First-principles data

- CrMnGa (I4mm, #107): r2SCAN meta-GGA logarithmic derivative of the magnetic moment with respect to volume 0.90, hydrostatic bulk modulus 88.9 GPa
- Mn2CoZn (P4mm): r2SCAN meta-GGA logarithmic derivative of the magnetic moment with respect to volume 0.69, hydrostatic bulk modulus 108 GPa